Calculated properties

When GaCr3TiSe8 [R3m] (300 K) is calculated with r2SCAN, the lattice thermal conductivity (a) is 8.5 W/(m K), the lattice thermal conductivity (b) is 8.5 W/(m K) and the lattice thermal conductivity (c) is 7.6 W/(m K).